orthorhombic AuCrSnSe3 in Cmcm, no. 63, for T = 300 K by r2SCAN => ω at 50% κph accumulation (100 nm grains) 42 1/cm, ω at 90% κph accumulation (100 nm grains) 125 1/cm
titanite-type CaSi2O5, for T = 300 K by r2SCAN => ω at 50% κph accumulation (100 nm grains) 142 1/cm, ω at 90% κph accumulation (100 nm grains) 411 1/cm
monoclinic FePO4·H2O in C2/c, no. 15, for T = 600 K by r2SCAN+U => ω at 50% κph accumulation (100 nm grains) 88 1/cm, ω at 90% κph accumulation (100 nm grains) 322 1/cm
rhombohedral CuAlP2S6 in R3, no. 146, for T = 600 K by r2SCAN+rVV10 => ω at 50% κph accumulation (100 nm grains) 49 1/cm, ω at 90% κph accumulation (100 nm grains) 106 1/cm
orthorhombic SrAu2P4 in Fddd, no. 70, for T = 600 K by r2SCAN => ω at 50% κph accumulation (100 nm grains) 91 1/cm, ω at 90% κph accumulation (100 nm grains) 228 1/cm
ZnBe2Se3 in Cc, at 300 K by r2SCAN => ω at 50% κph accumulation (100 nm grains) 74 1/cm, ω at 90% κph accumulation (100 nm grains) 173 1/cm
tetragonal CaAg2V4O12 in P4/nbm, no. 125, for T = 300 K by r2SCAN => ω at 50% κph accumulation (100 nm grains) 54 1/cm, ω at 90% κph accumulation (100 nm grains) 283 1/cm
monoclinic CaB6O10 in P21/c, no. 14, for T = 300 K by r2SCAN => ω at 50% κph accumulation (100 nm grains) 74 1/cm, ω at 90% κph accumulation (100 nm grains) 576 1/cm